First-principles data

Ba2Sc2(B2O5)(BO3)2 (C2/c), K_Ba defect
functional: r2SCAN with HSE06 band edges
remark: further charges may be stable
emission linewidth at 300 K for electron capture by the 0 charge state: 0.84 eV

tetragonal YOF (P4/nmm), Vac_Y defect
functional: r2SCAN with HSE06 band edges
emission linewidth at 300 K for electron capture by the -2 charge state: 0.72 eV

TiSi2O6 (C2/c), Si_Ti defect
functional: r2SCAN with HSE06 band edges
emission linewidth at 300 K for electron capture by the +1 charge state: 0.86 eV

CsSmSiS4 (P212121), N on S's site, site 4a at 0.11 0.25 0.85
functional: r2SCAN+rVV10 with HSE06 band edges
emission linewidth at 300 K for electron capture by the 0 charge state: 0.53 eV

RuSe2 (Pa-3), N_Se defect
functional: r2SCAN with HSE06 band edges
remark: further charges may be stable
full width at half maximum of the emission band at 300 K for hole capture at charge -1: 0.29 eV

ν-samarium borate, Sm-site Mg, site 2i at 0.06 0.35 0.27
functional: r2SCAN with HSE06 band edges
remark: further charges may be stable
emission linewidth at 300 K for electron capture by the 0 charge state: 0.82 eV

ordered Hf0.875Zr0.125O2 (P-1), Fe_Hf defect, Wyck. 2i, x/a = 0.33, y/b = 0.59, z/c = 0.47
functional: r2SCAN with HSE06 band edges
remark: further charges may be stable
full width at half maximum of the emission band at 300 K for hole capture at charge -2: 0.60 eV

Ga5P3Se3 (Pmm2), Ga vacancy, site 1a at 0 0 0
functional: r2SCAN with HSE06 band edges
remark: further charges may be stable
emission linewidth at 300 K for electron capture by the +1 charge state: 0.39 eV

spinel ZnIn2O4, Vac_O defect
functional: r2SCAN with HSE06 band edges
remark: further charges may be stable
full width at half maximum of the emission band at 300 K for hole capture at charge +1: 0.51 eV

ordered BaSe0.5S0.5 (R-3m), K_Ba defect
functional: r2SCAN+rVV10 with HSE06 band edges
remark: further charges may be stable
emission linewidth at 300 K for electron capture by the 0 charge state: 0.35 eV

ordered CdSe0.25S0.75 (Pmn2_1), S_i defect
functional: r2SCAN+rVV10 with HSE06 band edges
emission linewidth at 300 K for electron capture by the +1 charge state: 0.37 eV

PtSi3P2 (P1), Vac_Si defect, Wyckoff position 1a (0.2, 0.74, 0.84)
functional: r2SCAN with HSE06 band edges
remark: further charges may be stable
emission linewidth at 300 K for electron capture by the 0 charge state: 0.22 eV

TiSnO4 (Cm), Sb_Sn defect, Wyckoff position 2a (0.68, 0, 0.65)
functional: r2SCAN with HSE06 band edges
full width at half maximum of the emission band at 300 K for hole capture at charge 0: 0.56 eV

PdGeS3 (C2/m), F_S defect, Wyck. 4i, x/a = 0.13, y/b = 0, z/c = 0.97
functional: r2SCAN+rVV10 with HSE06 band edges
full width at half maximum of the emission band at 300 K for hole capture at charge 0: 0.46 eV

RbCu2VS4 (Ama2), Mo on V's site
functional: r2SCAN with HSE06 band edges
remark: further charges may be stable
full width at half maximum of the emission band at 300 K for hole capture at charge 0: 0.28 eV

monoclinic Ga2S3 (Cc), Zn on Ga's site, site 4a at 0.16 0.4 0.49
functional: r2SCAN with HSE06 band edges
remark: further charges may be stable
emission linewidth at 300 K for electron capture by the 0 charge state: 0.37 eV